{"formula": "Sc₄HgSb₄S", "sg": "R3m", "xc": "PET-OMat-S (machine-learned potential)", "volume of the unit cell (hexagonal axes, 30 atoms) [Å³]": 1033}
{"formula": "Na16Pt7TiH16F64", "sg": "C2/m", "xc": "r2SCAN", "unit cell volume (208 atoms) [Å³]": 2367}
{"formula": "CdNa₂Se₂O₆", "sg": "R-3m", "xc": "revTPSS", "cell volume V (hexagonal axes) [Å³]": 491.8, "number of atoms in the cell": 33}
{"formula": "Cd₃MgOTe₃", "sg": "Pm", "xc": "PBEsol", "unit cell volume (8 atoms) [Å³]": 222.5}
{"formula": "PbSiGe₆", "sg": "I-4", "xc": "PBEsol", "volume of the conventional unit cell (Z = 2) [Å³]": 387.9, "volume per atom [Å³]": 24.24}
{"formula": "CdPO₃", "sg": "R3", "xc": "PBEsol", "cell volume V (hexagonal axes, 30 atoms) [Å³]": 497.3, "volume per atom [Å³]": 16.58}
{"formula": "CrO2", "sg": "R-3m", "xc": "r2SCAN+U", "cell volume (hexagonal axes, Z = 3) [Å³]": 98.46}
{"formula": "WTeO6", "sg": "Cmmm", "xc": "r2SCAN", "conventional cell volume (Z = 6) [Å³]": 701.4}
{"formula": "ZnSrAsF", "sg": "P4/nmm", "xc": "HSE06", "unit cell volume [Å³]": 155.5, "number of atoms in the cell": 8}
{"formula": "ZnMn", "sg": "P4/mmm", "xc": "SevenNet-l3i5 (machine-learned potential)", "unit cell volume [Å³]": 27.18, "number of formula units Z": 1}
{"formula": "Ga₅P₃As₂", "sg": "I-4m2", "xc": "GFN1-xTB (tight binding)", "conventional cell volume [Å³]": 460.8, "number of formula units Z": 2, "volume per atom [Å³]": 23.04}
{"formula": "Ca₄LaO₁₀B₃", "sg": "Cm", "xc": "r2SCAN", "volume of the unit cell (36 atoms) [Å³]": 465.1}
{"formula": "Ho₂Ba₃P₄S₁₆", "sg": "Pbcn", "xc": "r2SCAN", "cell volume [Å³]": 2525, "number of formula units Z": 4}
{"formula": "Cu₃Rh₂", "sg": "R-3m", "xc": "r2SCAN+rVV10", "conventional cell volume (hexagonal axes, 15 atoms) [Å³]": 186.4}
{"formula": "HfTl₂Br₆", "sg": "Fm-3m", "xc": "PBE", "unit cell volume (36 atoms) [Å³]": 1247}
{"formula": "Al₄Pd₂Au", "sg": "Cmmm", "xc": "PBEsol", "unit cell volume [Å³]": 220.6, "number of atoms in the cell": 14}